- Ti4Co3IrP4 [P-43m, no. 215], on the lattice of Ti4Co3IrAs4: DFT (PBEsol) median energy of the optical transitions 3.150 eV
- Li3BiSe4 [I-42m]: r2SCAN meta-GGA median energy of the optical transitions 3.936 eV
- GeCl3 [R-3, no. 148]: rev-vdW-DF2 median energy of the optical transitions 8.134 eV